Computed values

Calculations on tetragonal PbTiO3 [P4mm] with HSEsol yield a magnetization M of 0.00 μB/atom.